Computed values

With r2SCAN meta-GGA, we obtain for ScHfPt4Ge2 [Amm2] a reflectance (450 nm) of 50 %, a reflectance (550 nm) of 50 %, a reflectance (633 nm) of 48 % and a reflectance (650 nm) of 48 %.

With r2SCAN meta-GGA, we obtain for BaNi2Al5 [Immm] a reflectance (450 nm) of 46 %, a reflectance (550 nm) of 50 %, a reflectance (633 nm) of 48 % and a reflectance (650 nm) of 50 %.

Calculations on CaMg2Cu9 [P63/mmc] with r2SCAN meta-GGA yield a reflectance (450 nm) of 62 %, a reflectance (550 nm) of 69 %, a reflectance (633 nm) of 77 % and a reflectance (650 nm) of 79 %.

With r2SCAN meta-GGA, we obtain for Hf3Mn2Ga [P4/mmm] a reflectance (450 nm) of 56 %, a reflectance (550 nm) of 54 %, a reflectance (633 nm) of 54 % and a reflectance (650 nm) of 54 %.

Calculations on Sc3NbO [Pm-3m] with r2SCAN meta-GGA yield a reflectance (450 nm) of 54 %, a reflectance (550 nm) of 54 %, a reflectance (633 nm) of 50 % and a reflectance (650 nm) of 52 %.

Calculations on MnRh2As [Immm] with r2SCAN meta-GGA yield a reflectance (450 nm) of 51 %, a reflectance (550 nm) of 50 %, a reflectance (633 nm) of 51 % and a reflectance (650 nm) of 50 %.

With r2SCAN meta-GGA, we obtain for ReOs3 [P63/mmc] a reflectance (450 nm) of 58 %, a reflectance (550 nm) of 51 %, a reflectance (633 nm) of 50 % and a reflectance (650 nm) of 49 %.

Calculations on Pd3PtIn2 [Cmmm] with r2SCAN meta-GGA yield a reflectance (450 nm) of 54 %, a reflectance (550 nm) of 57 %, a reflectance (633 nm) of 61 % and a reflectance (650 nm) of 61 %.

With r2SCAN meta-GGA, we obtain for Cr2BeB2 [P4/mbm] a reflectance (450 nm) of 54 %, a reflectance (550 nm) of 55 %, a reflectance (633 nm) of 55 % and a reflectance (650 nm) of 55 %.

With r2SCAN meta-GGA, we obtain for Ti2CrNi [Fm-3m] a reflectance (450 nm) of 56 %, a reflectance (550 nm) of 55 %, a reflectance (633 nm) of 57 % and a reflectance (650 nm) of 58 %.

Calculations on Ni2CuAuN [P4/mmm] with r2SCAN meta-GGA yield a reflectance (450 nm) of 34 %, a reflectance (550 nm) of 52 %, a reflectance (633 nm) of 47 % and a reflectance (650 nm) of 46 %.

Calculations on Mg4Ir7Sb6 [Im-3m] with r2SCAN meta-GGA yield a reflectance (450 nm) of 47 %, a reflectance (550 nm) of 48 %, a reflectance (633 nm) of 49 % and a reflectance (650 nm) of 48 %.

With r2SCAN meta-GGA, we obtain for Pt12Zn3Ga [P4/mmm] a reflectance (450 nm) of 62 %, a reflectance (550 nm) of 67 %, a reflectance (633 nm) of 59 % and a reflectance (650 nm) of 58 %.

Calculations on MnNi9Al2 [P4/mmm] with r2SCAN meta-GGA yield a reflectance (450 nm) of 61 %, a reflectance (550 nm) of 65 %, a reflectance (633 nm) of 65 % and a reflectance (650 nm) of 64 %.

Calculations on Y6ScS8 [Fm-3m] with r2SCAN meta-GGA yield a reflectance (450 nm) of 4 %, a reflectance (550 nm) of 23 %, a reflectance (633 nm) of 61 % and a reflectance (650 nm) of 66 %.

With r2SCAN meta-GGA, we obtain for α-YbPdSn a reflectance (450 nm) of 49 %, a reflectance (550 nm) of 51 %, a reflectance (633 nm) of 54 % and a reflectance (650 nm) of 53 %.